Computed values

Within r²SCAN+SOC, LaPd₂SbAs (No. 129) is found to have a unit cell volume of 213.4 Å³ and a number of formula units Z of 2.
MnPS₃ (manganese phosphorus trisulfide) (No. 12) was studied in LDA, where its cell volume equals 374.2 Å³, its number of formula units Z equals 4 and its volume per atom equals 18.71 Å³.
Within r²SCAN+rVV10, CaBi₂O₄ (No. 55) is found to have a cell volume (28 atoms) of 515.2 Å³ and a volume per atom of 18.40 Å³.
Zr₂Au₂C (No. 166) was studied in HSE06, where its volume of the unit cell (hexagonal axes) equals 260.7 Å³ and its number of formula units Z equals 3.